Computed values

Electrons as charge carriers in ScAs₃S₆ (space group P2₁/m, monoclinic) was studied in HSE06 + SOC, where its thermopower S with 1e+18 carriers/cm³ at 600 K equals -572 μV K⁻¹, its thermopower S with 1e+19 carriers/cm³ at 600 K equals -374 μV K⁻¹ and its thermopower S with 1e+20 carriers/cm³ at 600 K equals -180 μV K⁻¹.